{"compound": "CaMnSiCO6", "space_group": "R3, rhombohedral", "method": "PBEsol", "longitudinal wave velocity of the polycrystalline aggregate [km s⁻¹]": 6.224, "transverse sound velocity vt of the polycrystalline aggregate [km s⁻¹]": 2.996, "Debye temperature from elastic wave velocities [K]": 439.9}
{"compound": "CrRh", "space_group": "R-3m, rhombohedral", "method": "r²SCAN", "remark": "not the ground state; doubtful", "longitudinal wave velocity of the polycrystalline aggregate [km s⁻¹]": 6.774, "transverse sound velocity vt of the polycrystalline aggregate [km s⁻¹]": 3.650, "Debye temperature from elastic wave velocities [K]": 520.6}
{"compound": "MgPtZn", "space_group": "Pm", "method": "PBEsol", "longitudinal wave velocity of the polycrystalline aggregate [km s⁻¹]": 4.142, "transverse sound velocity vt of the polycrystalline aggregate [km s⁻¹]": 2.042, "Debye temperature from elastic wave velocities [K]": 275.9}
{"compound": "HfCu2Zn", "space_group": "Fm-3m, cubic", "method": "PET-OMAD-S (machine-learned potential)", "longitudinal wave velocity of the polycrystalline aggregate [km s⁻¹]": 4.076, "transverse sound velocity vt of the polycrystalline aggregate [km s⁻¹]": 1.818, "Debye temperature from elastic wave velocities [K]": 252.8}
{"compound": "ordered BaAl0.5Ga1.5Te4", "space_group": "P-42m, tetragonal", "method": "PBEsol", "longitudinal wave velocity of the polycrystalline aggregate [km s⁻¹]": 2.829, "transverse sound velocity vt of the polycrystalline aggregate [km s⁻¹]": 1.606, "Debye temperature from elastic wave velocities [K]": 164.7}
{"compound": "NbVB4", "space_group": "Pmmm, orthorhombic", "system": "1/1 SL", "method": "PBEsol", "longitudinal wave velocity of the polycrystalline aggregate [km s⁻¹]": 9.949, "transverse sound velocity vt of the polycrystalline aggregate [km s⁻¹]": 6.146, "Debye temperature from elastic wave velocities [K]": 991.0}
{"compound": "RhGe2", "space_group": "Fm-3m, cubic", "method": "PET-OMAD-S (machine-learned potential)", "longitudinal wave velocity of the polycrystalline aggregate [km s⁻¹]": 4.434, "transverse sound velocity vt of the polycrystalline aggregate [km s⁻¹]": 1.564, "Debye temperature from elastic wave velocities [K]": 206.6}
{"compound": "EuCd", "space_group": "Pnma, orthorhombic", "method": "r²SCAN", "longitudinal wave velocity of the polycrystalline aggregate [km s⁻¹]": 2.476, "transverse sound velocity vt of the polycrystalline aggregate [km s⁻¹]": 1.266, "Debye temperature from elastic wave velocities [K]": 133.3}
{"compound": "Y3TiO", "space_group": "Pm-3m", "system": "on the lattice of Y3ZrO", "method": "SevenNet-l3i5 (machine-learned potential)", "longitudinal wave velocity of the polycrystalline aggregate [km s⁻¹]": 4.555, "transverse sound velocity vt of the polycrystalline aggregate [km s⁻¹]": 2.264, "Debye temperature from elastic wave velocities [K]": 269.1}
{"compound": "Sr3Be3Sb2AsH3", "space_group": "R3, rhombohedral", "method": "HISS+SOC", "longitudinal wave velocity of the polycrystalline aggregate [km s⁻¹]": 5.003, "transverse sound velocity vt of the polycrystalline aggregate [km s⁻¹]": 3.124, "Debye temperature from elastic wave velocities [K]": 390.7}
{"compound": "Pd7In", "space_group": "Fm-3m", "method": "PBEsol", "longitudinal wave velocity of the polycrystalline aggregate [km s⁻¹]": 4.706, "transverse sound velocity vt of the polycrystalline aggregate [km s⁻¹]": 2.152, "Debye temperature from elastic wave velocities [K]": 292.4}
{"compound": "TiPdNi4", "space_group": "F-43m, cubic", "method": "PET-OMat-S (machine-learned potential)", "longitudinal wave velocity of the polycrystalline aggregate [km s⁻¹]": 5.949, "transverse sound velocity vt of the polycrystalline aggregate [km s⁻¹]": 3.229, "Debye temperature from elastic wave velocities [K]": 464.8}